Calculated properties

Ag1 Al1 Pt1 Ru2 [No. 107]
functional: SevenNet-l3i5 (machine-learned potential)
unit-cell volume (Z = 2): 150.6 Å³
volume per atom: 15.06 Å³

Y2PtZn [P4/mmm]
functional: HSE06
unit-cell volume: 87.66 Å³
number of formula units Z: 1

Ir1 Ru1 Si2 Zr1 [No. 119]
functional: PBEsol
unit-cell volume (Z = 2): 153.0 Å³

Cu2 In5 [No. 12]
functional: HSE06
unit-cell volume: 307.2 Å³
number of atoms in the cell: 14
volume per atom: 21.94 Å³

Mn3 Ni3 P2 Sb1 [No. 174]
functional: MACE-MPA-0 (machine-learned potential)
unit-cell volume (Z = 1): 115.8 Å³

Na2 Ni1 O2 [No. 71]
functional: r2SCAN+rVV10
unit-cell volume (10 atoms): 119.9 Å³

Fe5CoNi4 [P2/m]
functional: MACE-MPA-0 (machine-learned potential)
unit-cell volume (10 atoms): 114.3 Å³

Al2 Si2 Y1 [No. 164]
functional: r2SCAN+rVV10
unit-cell volume: 99.35 Å³
number of formula units Z: 1

Ba1 Bi1 Na1 [No. 189]
functional: r2SCAN
unit-cell volume (9 atoms): 334.8 Å³
volume per atom: 37.20 Å³

V2 W1 [No. 227]
functional: r2SCAN
unit-cell volume: 338.3 Å³
number of formula units Z: 8

Sn1 Zr1 [No. 123]
functional: r2SCAN
unit-cell volume (2 atoms): 44.60 Å³
volume per atom: 22.30 Å³

Lu1 N2 [No. 225]
functional: PBEsol
unit-cell volume: 148.0 Å³
number of atoms in the cell: 12
volume per atom: 12.33 Å³

Co1 Pd1 Ti4 [No. 65]
functional: r2SCAN
unit-cell volume: 180.5 Å³
number of atoms in the cell: 12

Pt1 Ta1 [No. 51]
functional: HSE06
unit-cell volume (4 atoms): 64.37 Å³
volume per atom: 16.09 Å³

C1 N4 Nb2 Ta3 [No. 156]
functional: SevenNet-l3i5 (machine-learned potential)
unit-cell volume: 111.2 Å³
number of formula units Z: 1

ceria (CeO2) [Fm-3m]
functional: SevenNet-0 (machine-learned potential)
unit-cell volume (12 atoms): 163.2 Å³
volume per atom: 13.60 Å³

H2 K3 [No. 164]
functional: r2SCAN
unit-cell volume (5 atoms): 155.7 Å³

tantalum carbide [No. 63]
functional: TM
unit-cell volume (Z = 4): 95.92 Å³
volume per atom: 11.99 Å³

K2 Mn5 O10 [No. 12]
functional: r2SCAN
unit-cell volume (34 atoms): 384.2 Å³

Co1 Fe1 Ni1 Pd1 [No. 47]
functional: PBE
unit-cell volume: 49.46 Å³
number of formula units Z: 1
volume per atom: 12.37 Å³

O5 Ta1 U1 [No. 17]
functional: r2SCAN+rVV10
unit-cell volume: 195.4 Å³
number of atoms in the cell: 14
volume per atom: 13.96 Å³

CsCaBrCl2 [P4/mmm]
functional: PET-OMat-S+D3(BJ) (machine-learned potential)
unit-cell volume (Z = 1): 166.1 Å³

N2 Ta1 W1 [No. 25]
functional: PBE
unit-cell volume: 42.58 Å³
number of formula units Z: 1

cobalt diphosphide [No. 14]
functional: r2SCAN
unit-cell volume (12 atoms): 155.0 Å³